First-principles data

compound, space group, theory, net moment [μB/formula unit]
Hg2GeSe4, "Fd-3m, cubic", r2SCAN+rVV10, 0.00